Simulation summary

W₃P (No. 121) by r2SCAN -> conventional cell volume 465.3 Å³, number of formula units Z 8
VRbTeO₆ (No. 4) by r2SCAN -> conventional cell volume (Z = 4) 503.3 Å³
Ti₄HfN₅ (No. 166) by PBE -> conventional cell volume (hexagonal axes) 301.2 Å³, number of atoms in the cell 30, volume per atom 10.04 Å³
GaAlS3 (Cc) by SevenNet-0 (machine-learned potential) -> conventional cell volume (Z = 4) 448.8 Å³, volume per atom 22.44 Å³
Y2ScInO (P4/mmm) by HSE06 -> conventional cell volume (Z = 1) 102.0 Å³
GeSi₃O₈ (No. 154) by HSE06 -> conventional cell volume 477.0 Å³, number of atoms in the cell 36
Ba₄GeO₃ (No. 11) by r2SCAN -> conventional cell volume 391.0 Å³, number of formula units Z 2
NbScSr₂O₆ (No. 123) by PBEsol -> conventional cell volume 131.1 Å³, number of formula units Z 1
FeCo3Ga2 (P4/mmm) by PBEsol -> conventional cell volume (6 atoms) 68.05 Å³
K₃P (No. 194) by CHGNet 0.3.0+D3(BJ) (machine-learned potential) -> conventional cell volume (Z = 2) 272.9 Å³, volume per atom 34.12 Å³
KLiSn2 (I41/acd) by LDA -> conventional cell volume 2090 Å³, number of formula units Z 16, volume per atom 32.66 Å³
Fe2P-type Pt2Ge (P-62m) by r²SCAN+rVV10 -> conventional cell volume (Z = 3) 137.6 Å³